Computed values

galena (lead sulfide) (Fm-3m) was studied in SevenNet-0 (machine-learned potential), where its unit cell volume (Z = 4) equals 217.1 Å³.

BeZn2S2Se (Imm2) was studied in DFT (PBEsol), where its unit cell volume (Z = 2) equals 220.4 Å³ and its volume per atom equals 18.37 Å³.